First-principles data

rhombohedral HfAg2Br6 in R-3 by r2SCAN+rVV10 → principal component of the electric field gradient at the silver site 2.77 ×10²¹ V/m², EFG asymmetry parameter η at the Ag site 0.00, principal component of the electric field gradient at the hafnium site 1.70 ×10²¹ V/m², EFG asymmetry parameter η at the Hf site 0.00, absolute value of the nuclear quadrupole coupling constant of hafnium 139 MHz, max. NQR freq. (Hf) 29.7 MHz
tetragonal Cu2Bi2SrO4Se2 in I4/mmm by r2SCAN+rVV10 → principal component of the electric field gradient at the strontium site -9.20 ×10²¹ V/m², EFG asymmetry parameter η at the Sr site 0.00, absolute value of the nuclear quadrupole coupling constant of strontium 67.8 MHz, max. NQR freq. (Sr) 11.3 MHz, principal component of the electric field gradient at the bismuth site -25.4 ×10²¹ V/m², EFG asymmetry parameter η at the Bi site 0.00
monoclinic InZn2Sc8 in C2/m by DFT (r2SCAN) → principal component of the electric field gradient at the zinc site -1.22 ×10²¹ V/m², EFG asymmetry parameter η at the Zn site 1, absolute value of the nuclear quadrupole coupling constant of zinc 3.59 MHz, max. NQR freq. (Zn) 0.951 MHz, principal component of the electric field gradient at the indium site -3.40 ×10²¹ V/m², EFG asymmetry parameter η at the In site 0.31
orthorhombic ScGe in Pnma by DFT (r2SCAN) → principal component of the electric field gradient at the scandium site 0.59 ×10²¹ V/m², EFG asymmetry parameter η at the Sc site 0.84, absolute value of the nuclear quadrupole coupling constant of scandium 3.16 MHz, max. NQR freq. (Sc) 0.626 MHz, principal component of the electric field gradient at the germanium site -8.48 ×10²¹ V/m², EFG asymmetry parameter η at the Ge site 0.00
rhombohedral Y3CaSr3Te8 in R-3m by r2SCAN+rVV10 → principal component of the electric field gradient at the strontium site 1.46 ×10²¹ V/m², EFG asymmetry parameter η at the Sr site 0.25, absolute value of the nuclear quadrupole coupling constant of strontium 10.8 MHz, max. NQR freq. (Sr) 1.79 MHz, principal component of the electric field gradient at the calcium site 0.07 ×10²¹ V/m², EFG asymmetry parameter η at the Ca site 0.00
orthorhombic GaNd in Cmcm by DFT (r2SCAN) → principal component of the electric field gradient at the gallium site -2.74 ×10²¹ V/m², EFG asymmetry parameter η at the Ga site 0.89, absolute value of the nuclear quadrupole coupling constant of gallium 11.3 MHz, max. NQR freq. (Ga) 6.36 MHz
tetragonal In2Ni9W in P4/mmm by DFT (r2SCAN) → principal component of the electric field gradient at the tungsten site 3.89 ×10²¹ V/m², EFG asymmetry parameter η at the W site 0.00, principal component of the electric field gradient at the indium site 1.07 ×10²¹ V/m², EFG asymmetry parameter η at the In site 0.00, absolute value of the nuclear quadrupole coupling constant of indium 19.9 MHz, max. NQR freq. (In) 3.32 MHz
monoclinic Ga2Zn4Hf3 in C2/m by DFT (r2SCAN) → principal component of the electric field gradient at the gallium site 4.46 ×10²¹ V/m², EFG asymmetry parameter η at the Ga site 0.02, absolute value of the nuclear quadrupole coupling constant of gallium 18.4 MHz, max. NQR freq. (Ga) 9.22 MHz
orthorhombic Pt4AcCe2 in Immm by DFT (r2SCAN) → principal component of the electric field gradient at the actinium site 15.3 ×10²¹ V/m², EFG asymmetry parameter η at the Ac site 0.01
rhombohedral Ga2Zn15Sc2 in R-3m by DFT (r2SCAN) → principal component of the electric field gradient at the scandium site 0.81 ×10²¹ V/m², EFG asymmetry parameter η at the Sc site 0.00, absolute value of the nuclear quadrupole coupling constant of scandium 4.30 MHz, max. NQR freq. (Sc) 0.922 MHz, principal component of the electric field gradient at the gallium site -7.09 ×10²¹ V/m², EFG asymmetry parameter η at the Ga site 0.00
C13H14N2O5S in P-1 by r2SCAN+rVV10 → principal component of the electric field gradient at the sulfur site 19.7 ×10²¹ V/m², EFG asymmetry parameter η at the S site 0.86, absolute value of the nuclear quadrupole coupling constant of sulfur 33.0 MHz, max. NQR freq. (S) 18.4 MHz
ZnV3O8 in Cm by r2SCAN+U → principal component of the electric field gradient at the zinc site -5.07 ×10²¹ V/m², EFG asymmetry parameter η at the Zn site 0.38, absolute value of the nuclear quadrupole coupling constant of zinc 14.9 MHz, max. NQR freq. (Zn) 4.36 MHz